DFT results

According to r2SCAN + SOC, holes in NbFeP (Pnma) (remark: The undoped crystal's own electrons and holes change the coefficient by 10 μV/K or more up to 10²¹ per cm³ at 300 K, up to 10²¹ at 600 K and up to 10²¹ at 900 K, and the second set's often at heavier doping and lower temperature too. Those values, of which some even have their sign reversed, hang on the overlap, and on giving electrons and holes the same relaxation time. r2SCAN can close a real gap) has a Seebeck coefficient (1e+18 cm⁻³ doping, 600 K) of -3 μV/K, a Seebeck coefficient (1e+19 cm⁻³ doping, 600 K) of -3 μV/K, a Seebeck coefficient (1e+20 cm⁻³ doping, 600 K) of -3 μV/K and a Seebeck coefficient (1e+21 cm⁻³ doping, 600 K) of 0 μV/K.

At the HSE06 + SOC level, electron carriers in BaGaH₅ (P2₁) shows a Seebeck coefficient (1e+18 cm⁻³ doping, 600 K) of -598 μV/K, a Seebeck coefficient (1e+19 cm⁻³ doping, 600 K) of -401 μV/K, a Seebeck coefficient (1e+20 cm⁻³ doping, 600 K) of -209 μV/K and a Seebeck coefficient (1e+21 cm⁻³ doping, 600 K) of -58 μV/K.

At the r2SCAN + SOC level, electrons in ZnBeO2 (I-42d) shows a Seebeck coefficient (1e+18 cm⁻³ doping, 600 K) of -461 μV/K, a Seebeck coefficient (1e+19 cm⁻³ doping, 600 K) of -267 μV/K and a Seebeck coefficient (1e+20 cm⁻³ doping, 600 K) of -102 μV/K.

At the r2SCAN + SOC level, electrons in ErBi2O4I (P4/mmm) shows a Seebeck coefficient (1e+18 cm⁻³ doping, 600 K) of -420 μV/K, a Seebeck coefficient (1e+19 cm⁻³ doping, 600 K) of -229 μV/K and a Seebeck coefficient (1e+20 cm⁻³ doping, 600 K) of -79 μV/K.

At the r2SCAN + SOC level, electron carriers in AgAuS (P2₁/m) (remark: The undoped crystal's own electrons and holes change the coefficient by 10 μV/K or more up to 10¹⁸ per cm³ at 600 K and up to 10¹⁹ at 900 K, and the second set's often at heavier doping and lower temperature too. Those values hang on the gap, and on giving electrons and holes the same relaxation time. r2SCAN usually makes a gap too narrow. HSE06 gives these bands a gap of 0.75 eV) shows a Seebeck coefficient (1e+18 cm⁻³ doping, 600 K) of -299 μV/K, a Seebeck coefficient (1e+19 cm⁻³ doping, 600 K) of -190 μV/K and a Seebeck coefficient (1e+20 cm⁻³ doping, 600 K) of -66 μV/K.

At the r2SCAN + SOC level, electron carriers in kyanite (Al₂SiO₅) (P1̄) shows a Seebeck coefficient (1e+18 cm⁻³ doping, 600 K) of -471 μV/K, a Seebeck coefficient (1e+19 cm⁻³ doping, 600 K) of -277 μV/K and a Seebeck coefficient (1e+20 cm⁻³ doping, 600 K) of -108 μV/K.

At the HSE06 + SOC level, holes in BeCdGe2As4 (I-4) shows a Seebeck coefficient (1e+18 cm⁻³ doping, 600 K) of 532 μV/K, a Seebeck coefficient (1e+19 cm⁻³ doping, 600 K) of 341 μV/K, a Seebeck coefficient (1e+20 cm⁻³ doping, 600 K) of 181 μV/K and a Seebeck coefficient (1e+21 cm⁻³ doping, 600 K) of 78 μV/K.

According to r2SCAN + SOC, electron carriers in alpha-hafnium tungstate (remark: The electrons are so heavy that they may hop rather than move in bands, which the calculation assumes) has a Seebeck coefficient (1e+18 cm⁻³ doping, 600 K) of -762 μV/K, a Seebeck coefficient (1e+19 cm⁻³ doping, 600 K) of -563 μV/K, a Seebeck coefficient (1e+20 cm⁻³ doping, 600 K) of -364 μV/K and a Seebeck coefficient (1e+21 cm⁻³ doping, 600 K) of -159 μV/K.

At the HSE06 + SOC level, valence-band holes in Sr₄RhTaO₈ (Cmmm) shows a Seebeck coefficient (1e+18 cm⁻³ doping, 600 K) of 750 μV/K, a Seebeck coefficient (1e+19 cm⁻³ doping, 600 K) of 552 μV/K, a Seebeck coefficient (1e+20 cm⁻³ doping, 600 K) of 354 μV/K and a Seebeck coefficient (1e+21 cm⁻³ doping, 600 K) of 157 μV/K.

At the r2SCAN + SOC level, valence-band holes in lithium scandium pyrophosphate (LiScP₂O₇) (P2₁) (remark: The holes are so heavy that they may hop rather than move in bands, which the calculation assumes) shows a Seebeck coefficient (1e+18 cm⁻³ doping, 600 K) of 814 μV/K, a Seebeck coefficient (1e+19 cm⁻³ doping, 600 K) of 615 μV/K, a Seebeck coefficient (1e+20 cm⁻³ doping, 600 K) of 417 μV/K and a Seebeck coefficient (1e+21 cm⁻³ doping, 600 K) of 214 μV/K.

According to r2SCAN + SOC, electron carriers in ordered Cd₀.₅Zn₀.₅Te (P3m1) has a Seebeck coefficient (1e+18 cm⁻³ doping, 600 K) of -306 μV/K, a Seebeck coefficient (1e+19 cm⁻³ doping, 600 K) of -134 μV/K and a Seebeck coefficient (1e+20 cm⁻³ doping, 600 K) of -49 μV/K.

At the r2SCAN + SOC level, holes in arsenopyrite-type RhP2 (P21/c) (remark: The undoped crystal's own electrons and holes change the coefficient by 10 μV/K or more up to 10¹⁹ per cm³ at 600 K and up to 10¹⁹ at 900 K, and the second set's often at heavier doping and lower temperature too. Those values hang on the gap, and on giving electrons and holes the same relaxation time. r2SCAN usually makes a gap too narrow. HSE06 gives these bands a gap of 0.81 eV) shows a Seebeck coefficient (1e+18 cm⁻³ doping, 600 K) of 404 μV/K, a Seebeck coefficient (1e+19 cm⁻³ doping, 600 K) of 428 μV/K, a Seebeck coefficient (1e+20 cm⁻³ doping, 600 K) of 248 μV/K and a Seebeck coefficient (1e+21 cm⁻³ doping, 600 K) of 86 μV/K.

At the r2SCAN + SOC level, valence-band holes in Ba₂Bi₂O₅ (P2₁/c) shows a Seebeck coefficient (1e+18 cm⁻³ doping, 600 K) of 701 μV/K, a Seebeck coefficient (1e+19 cm⁻³ doping, 600 K) of 504 μV/K, a Seebeck coefficient (1e+20 cm⁻³ doping, 600 K) of 310 μV/K and a Seebeck coefficient (1e+21 cm⁻³ doping, 600 K) of 138 μV/K.

At the HSE06 + SOC level, valence-band holes in cubic potassium hexabromoplatinate(IV) shows a Seebeck coefficient (1e+18 cm⁻³ doping, 600 K) of 730 μV/K, a Seebeck coefficient (1e+19 cm⁻³ doping, 600 K) of 532 μV/K, a Seebeck coefficient (1e+20 cm⁻³ doping, 600 K) of 335 μV/K and a Seebeck coefficient (1e+21 cm⁻³ doping, 600 K) of 144 μV/K.

According to HSE06 + SOC, valence-band holes in AgScF₄ (P2₁/c) has a Seebeck coefficient (1e+18 cm⁻³ doping, 600 K) of 754 μV/K, a Seebeck coefficient (1e+19 cm⁻³ doping, 600 K) of 556 μV/K, a Seebeck coefficient (1e+20 cm⁻³ doping, 600 K) of 359 μV/K and a Seebeck coefficient (1e+21 cm⁻³ doping, 600 K) of 173 μV/K.

At the HSE06 + SOC level, electron carriers in BaP₁₀ (Cmc2₁) shows a Seebeck coefficient (1e+18 cm⁻³ doping, 600 K) of -715 μV/K, a Seebeck coefficient (1e+19 cm⁻³ doping, 600 K) of -517 μV/K, a Seebeck coefficient (1e+20 cm⁻³ doping, 600 K) of -320 μV/K and a Seebeck coefficient (1e+21 cm⁻³ doping, 600 K) of -132 μV/K.